| formula | space group | case | functional | remark | result | measured |
|---|---|---|---|---|---|---|
| MnNaAs | P4/nmm | at 300 K | r²SCAN | - | phonon frequency below which 50% of the heat is carried for a grain size of 100 nm 76 cm^-1; phonon frequency below which 90% of the heat is carried for a grain size of 100 nm 165 cm^-1 | - |
| Zn₂Be₃SeTe₄ | R3m | -2.25% uniaxial strain along [11-20] | GGA-PBEsol | without LO-TO splitting | maximum zone-center phonon frequency (no LO-TO splitting) 524 cm^-1 | - |
| Ga4SnSb2Te | I-42m | electrons | HSE06 with spin–orbit coupling | - | (PF/τ)_max (300 K, abs(S) ≥ 100 μV/K) 8.8 ×10¹⁰ W/(m K² s); (PF/τ)_max (600 K, abs(S) ≥ 100 μV/K) 36 ×10¹⁰ W/(m K² s); (PF/τ)_max (900 K, abs(S) ≥ 100 μV/K) 74 ×10¹⁰ W/(m K² s) | - |
| DyTbSi₂O₇ | C2 | - | r²SCAN | 4f levels left out | energy above the convex hull 2 meV per atom; calculated density 5.65 g/cm^3 | - |
| Ir₂ZrScCa | I4̄m2 | - | r²SCAN | - | main component V_zz of the EFG tensor at Ca 1.11 ×10²¹ V/m²; electric field gradient asymmetry η at the calcium nucleus 0.00; magnitude of the Ca quadrupole coupling constant 1.09 MHz; highest pure quadrupole resonance frequency of calcium 0.235 MHz; main component V_zz of the EFG tensor at Sc 2.23 ×10²¹ V/m²; electric field gradient asymmetry η at the scandium nucleus 0.00 | - |
| ZrGe₂C₃ | Imm2 | - | GGA-PBEsol | without LO-TO splitting | maximum zone-center phonon frequency (no LO-TO splitting) 706 cm^-1 | - |
| Sn₂CdMgP₄ | I4̄ | holes | r²SCAN with spin–orbit coupling | - | (PF/τ)_max (300 K, abs(S) ≥ 100 μV/K) 16 ×10¹⁰ W/(m K² s) | - |
| OsNaCsO₄ | I4̄ | - | MACE-MPA-0 (machine-learned potential) | - | formation energy from the elements -1.5 eV/atom | - |
| AuKCsP | P2₁/m | - | r²SCAN+rVV10 | - | average Bader charge of Cs 0.71 e; average Bader charge of K 0.77 e; average Bader charge of Au -0.49 e; average Bader charge of P -0.98 e | - |
| Sc3Ni7B2 | R-3m | - | r²SCAN | - | N(E_F) 0.60 per eV per atom | - |
| SrPdSn | C2/m | - | r²SCAN | - | Fermi-level DOS including spin-orbit effects 0.49 per eV per atom | - |
| strontium hydroxide | Pnma | - | r²SCAN | - | rms displacement u_rms of Sr along [100] at T = 298 K 0.097 angstrom; Sr rms displacement from equilibrium along b, ⟨u_b²⟩^(1/2), at 298 K 0.094 angstrom; rms displacement of Sr along c at 298 K 0.094 angstrom; rms displacement u_rms of O along [100] at T = 298 K 0.112 angstrom; O rms displacement from equilibrium along b, ⟨u_b²⟩^(1/2), at 298 K 0.120 angstrom; rms displacement of O along c at 298 K 0.107 angstrom | - |
| Pbcn CaNb2O6(010) on R-3 ZnPtF6(01-12) | - | - | r²SCAN+rVV10 with HSE06 band edges | - | VBO (film relative to the substrate) 0.20 eV; CBO (film relative to the substrate) 1.22 eV | - |
| MoSTe/HfNBr bilayer | - | - | r²SCAN+rVV10 | - | adhesion energy 15.6 meV Å⁻²; interlayer spacing 3.70 angstrom; interface dipole 0.0785 eV | - |
| CdBeO₂ | I4̄2d | - | GGA-PBEsol | - | K_0 150 GPa | - |
| PdBa₂Sb₂ | C2/m | - | r²SCAN+rVV10 | - | imaginary part of the interband dielectric function at 0.5 eV 14; imaginary part of the interband dielectric function at 0.75 eV 12; imaginary part of the interband dielectric function at 1 eV 10; imaginary part of the interband dielectric function at 1.25 eV 4.7; imaginary part of the interband dielectric function at 1.5 eV 11; imaginary part of the interband dielectric function at 2 eV 11 | - |
| SnSi3 | Pmmn | -2.25% biaxial strain in the (010) plane, other dimensions held | TASK | - | theoretical band gap 0.6 eV | - |
| ScRhNiCu | F-43m | - | HISS | - | lowest Γ-point phonon frequency excluding acoustic modes (imaginary reported as negative) 158.9 cm^-1 | - |
| Ru₂NiYC | P4/mmm | - | r²SCAN | metallic, and in good metals electrons carry most of the heat | bulk/shear modulus ratio 2.09; v_l 6.21 km/s; v_t 3.36 km/s; average sound velocity 3.75 km/s; Θ_D 468 K; amorphous limit of the lattice thermal conductivity 1.3 W m⁻¹ K⁻¹ | - |
| technetium tetrachloride | Pbca | - | r²SCAN+rVV10 | - | energy above the convex hull 0.0 meV per atom; E_coh per atom 3.42 eV/atom; calculated density 3.28 g/cm^3 | density 3.3 g/cm³ |
| MgLi₄Br₆ | Cc | - | r²SCAN+rVV10 | - | mean Bader basin volume V_Bader of Li 4.0 Å^3; mean Bader basin volume V_Bader of Mg 6.4 Å^3; mean Bader basin volume V_Bader of Br 44.1 Å^3 | - |
| CoRuMo₂ | P4/mmm | - | vdW-DF-cx | - | electronic density of states near the Fermi level (within about 0.2 eV) 0.903 states/eV per atom; mean Fermi velocity ⟨v_F⟩ 4.942 10⁵ m/s | - |
| CdAg₂SiSe₂S₂ | Fmm2 | - | r²SCAN | - | ω_LO,max 498 cm^-1 | - |
| Zn₂Cr₄CN | P3̄m1 | - | PET-OMat-S (machine-learned potential) | without LO-TO splitting | maximum zone-center phonon frequency (no LO-TO splitting) 673 cm^-1 | - |